Computed values

crystal & space group & system & functional & remark & result \\
\hline
Cs$_2$NaAu$_2$ & C2/c, No. 15 & - & DFT-r2SCAN & - & unscreened Drude plasma frequency ħω_p 2.00 eV; unscreened plasma energy (minimum over polarisation directions) 1.67 eV; lowest plasmon energy 6.25 eV; α$_s$ (opaque sample) 69 %; light transmittance τ$_v$ of a 10 nm layer 64 %; spectral extent of optical hyperbolicity 0.00 eV \\
amorphous Al$_{0.62}$Si$_{0.38}$O$_x$ & - & - & r²SCAN+rVV10 & a learned potential made the glass & density 2.73 g/cm3 \\
Pb2O3 & P21/c & - & DFT-r2SCAN & - & average Bader charge of Pb 1.74 e; average Bader charge of O -1.16 e \\
Sn(PF6)F & P1 & - & r²SCAN+rVV10 & - & m$_e$* 1.30 mₑ \\
BaBe$_2$N$_2$ & I4/mcm, No. 140 & - & r²SCAN shifted to the HSE06 gap & - & refractive index n (λ → ∞) 2.19; ion-clamped dielectric constant 4.78; n at 589 nm 2.29; zero-frequency electronic birefringence Δn(0) 0.112; 589 nm birefringence 0.119; direct optical absorption onset E$_{onset}$ at 1 μm⁻¹ 3.10 eV \\
Hf$_2$NbBi & P4/mmm, No. 123 & - & DFT-r2SCAN & - & reflectance at a wavelength of 450 nm 48 %; reflectance at a wavelength of 550 nm 49 %; reflectance at a wavelength of 633 nm 52 %; reflectance at a wavelength of 650 nm 52 % \\
Ni$_2$CuAl & P4/mmm, No. 123 & - & DFT-r2SCAN & - & electron–phonon coupling constant λ 0.11; share of the total EPC constant due to the three lowest-frequency phonon branches 46 %; superconducting critical temperature T$_c$ 0.00 K; superconducting critical temperature T$_c$ (anisotropic calculation) 0.00 K; electronic specific heat coefficient γ including electron-phonon enhancement 2.2 mJ/(K² mol of formula units); DOS at E$_F$ summed over both spin channels 0.21 per eV per atom \\
Ba$_6$Ge$_5$N$_2$ & Pmmn, No. 59 & (011) facet, Ge-terminated, with N beneath and, on the other side, Ge-terminated, with Ge and BaGe beneath & DFT-r2SCAN & - & mean E$_{surf}$ 0.71 J/m2; average of the principal surface stresses (mean of both faces, tension positive) 0.3 N/m \\
BiAlO3 & P4mm & at 10 GPa & PBEsol+D3(BJ) & - & atomic volume 10 Å3/atom \\
Mg$_5$Pd$_4$Au & P4/mmm, No. 123 & - & DFT-r2SCAN & - & atomic volume 16 Å3/atom \\
LiTi$_2$I$_6$ & P$\bar{1}$, No. 2 & - & DFT-HSE06 & - & largest sphere-integrated Ti moment magnitude 1.64 Bohr magnetons \\
Ti2MoSi2 & C2/m & - & PET-MAD-S 1.6 (machine-learned potential) & doubtful: it relaxed to a cell whose proportions differ from the given one's by over 8% & lowest zone-centre optic mode frequency (negative when imaginary) 129.2 cm⁻¹ \\